At the r²SCAN level, the (02-21) surface of Co2Al2Ge (P-3m1) (no spin) shows a workfunction of 4.5 eV.
At the PBEsol level, the Pt$_{2}$CuAl (100) surface (I4/mmm, #139) (8.0 Å film) shows a workfunction of 5.0 eV.